First-principles data

r²SCAN predicts that orthorhombic La-Au-Zn compound La3Au2Zn3 (Cmcm) has a cell volume per atom of 24.4 Å³ per atom.
HSE gives InB5P3Sb3 (P3m1) an enthalpy of formation of 0.07 eV per atom.
r²SCAN predicts that monoclinic Hf-Cu-Au compound HfCu2Au8 (C2/m) has an imaginary part of the dielectric constant due to interband transitions at 3 eV of 13 and an imaginary part of the dielectric constant due to interband transitions at 5 eV of 6.7.
r2SCAN+SOC gives electrons in pyrite-type MgTe2 (Pa-3) (remark: The undoped crystal's own electrons and holes change the coefficient by 10 μV/K or more up to 10¹⁸ per cm³ at 900 K, and the second set's often at heavier doping and lower temperature too. Those values hang on the gap, and on giving electrons and holes the same relaxation time. r2SCAN usually makes a gap too narrow. HSE06 gives these bands a gap of 1.73 eV) a thermoelectric power at 600 K and a carrier density of 1e+18 cm⁻³ of -555 μV/K, a thermoelectric power at 600 K and a carrier density of 1e+19 cm⁻³ of -362 μV/K, a thermoelectric power at 600 K and a carrier density of 1e+20 cm⁻³ of -200 μV/K and a thermoelectric power at 600 K and a carrier density of 1e+21 cm⁻³ of -116 μV/K.
r2SCAN+U gives triclinic Sr3LaMn2Ti2O12 (P1) a Néel temperature of 25 K, a mean-field ordering temperature of 367 K, a Curie-Weiss temperature θ_CW of 305 K, a width of the magnon spectrum of 111 meV and a maximum spin-wave velocity of 2.8 km/s.
r²SCAN gives orthorhombic La-Zn-Ga compound La3Zn3Ga2 (Cmcm) a nearest-neighbour Zn–Ga distance of 2.61 angstrom and a nearest-neighbour La–Zn distance of 3.11 angstrom.
Boltzmann equation in PET-MAD, on a structure that the potential relaxed and DFT didn't predicts that rhombohedral LiCa3AlO2N2 (R3m) (temperature: 300, grain: 20) has an average κ_L at 300 K (MLIP, BTE) of 11.88 W m-1 K-1, a MLIP-BTE lattice thermal conductivity κ_L in the best-conducting direction at 300 K of 13.01 W m-1 K-1, a lowest directional lattice thermal conductivity at 300 K from the Boltzmann transport equation with a machine-learning interatomic potential of 9.62 W m-1 K-1, a max-to-min anisotropy ratio of the phonon thermal conductivity at 300 K from BTE calculations with a machine-learned force field of 1.35, an average isotopically pure lattice thermal conductivity at 300 K (BTE, machine-learning potential) of 12.12 W m-1 K-1 and a mean frequency-normalised phonon linewidth at 300 K from MLIP-based Boltzmann transport of 1.39 %.
r²SCAN predicts that tetragonal magnesium zinc mercury telluride MgZnHg2Te4 (I-42m) (under biaxial strain of +1% in the (001) plane) has a cell volume per atom of 33.4 Å³ per atom.
r²SCAN predicts that monoclinic calcium gallium fluoride CaGaF5 (C2/c) has a Fröhlich α (electrons) of 4.13, a stabilisation energy of the electron polaron of 232 meV, a m*_pol (electron) of 1.6 mₑ, a dimensionless Fröhlich hole–phonon coupling constant of 13.3 and an average longitudinal optical (LO) phonon energy of 53 meV.
Meep, on r2SCAN+rVV10 predicts that orthorhombic osmium telluride OsTe3 (Pnnm) has a wire grid polarizer contrast ratio at 365 nm of 36.8 dB and a TM transmittance of the wire-grid polarizer at 365 nm of 63 %.
r²SCAN gives monoclinic Hf-Cu-Au compound HfCuAu4 (C2/m) a ρλ along the worst axis of 17.2 ×10⁻¹⁶ Ω m².
r2SCAN+rVV10 shifted to the HSE06 gap predicts that orthorhombic cesium gold uranium sulfide CsAuUS3 (Cmcm) has a refractive index in the long-wavelength limit of 2.37, a high-frequency dielectric constant ε_∞ of 5.64, a refractive index at 589 nm of 2.58, an optical anisotropy Δn in the long-wavelength limit of 0.338, a birefringence value (Δn) at λ = 589 nm of 0.543 and a direct absorption edge (α = 1 μm⁻¹) of 2.43 eV.
TPSS gives YAl2 (P6/mmm) (-1% biaxial strain in the (0001) plane) a cell volume per atom of 20.6 Å³ per atom.
r²SCAN gives a neutral Nb antisite on the W site (Nb_{W}) (next to 4 V and 4 W) in cubic Nb-V-W compound NbVW2 (F-43m) (32 atoms per supercell) an average outward movement of the atoms coordinating the defect site of 0.026 angstrom and a maximum host-atom displacement of 0.027 angstrom.
r²SCAN predicts that monoclinic Ag2Al2TeSe3 (C2) has a Kurtz–Perry effective second-harmonic generation coefficient d_KP of 15.5 pm/V, a maximum SHG coefficient d for parallel pump and harmonic polarizations of 26.4 pm/V and a Miller δ of 0.092 pm/V.
HSE gives orthorhombic Mn-Co-Pt-Ni compound Mn6CoPtNi4 (Amm2) (remark: doubtful: it includes the strain energy of another functional's geometry) an enthalpy of formation of -0.42 eV per atom.
r²SCAN gives monoclinic strontium nickel phosphide Sr2NiP2 (C2/m) a ρλ along the worst axis of 237 ×10⁻¹⁶ Ω m².
HSE predicts that tetragonal lutetium molybdenum oxide Lu2MoO6 (I-42m) has a computed band-gap energy of 5.05 eV.
r²SCAN predicts that hexagonal cobalt molybdenum nitride CoMoN2 (P63mc) has an enthalpy of formation of -0.27 eV per atom.
r2SCAN+rVV10 with HSE06 band edges gives tetragonal GeO2(100) contacted by tetragonal NbP(001) (remark: this method failed a lab check: a barrier's change between two metals on one substrate) an n-type Schottky barrier height of 0.0370 eV and a p-type Schottky barrier height of 3.71 eV.
r²SCAN gives triclinic cesium gallium tin fluoride CsGaSn2F8 (P-1) a conduction-band density-of-states effective mass of 1.1 mₑ, an effective DOS N_c (T = 300 K) of 2.7e+19 per cm³, an E_CB2 − E_CB1 of 1.40 eV, a hole effective mass m_p* of 2.2 mₑ, a m*_DOS,h of 4.9 mₑ and a hole effective density of states (Nv) at 300 K of 2.7e+20 per cm³.
r2SCAN+rVV10 predicts that orthorhombic nickel gallium germanide Ni4GaGe (Pmc21) has an enthalpy of formation of -0.32 eV per atom.
HSE gives tetragonal thallium tin telluride Tl2SnTe5 (I4/mcm) a computed band-gap energy of 0.29 eV. In the lab, Tl2SnTe5 (phase not stated) shows a band gap of 0.25 eV (Seebeck curve shape).
r²SCAN predicts that HP-Bi2O3 has an average self-force constant of Bi of 208 N/m and an average self-force constant of O of 129 N/m.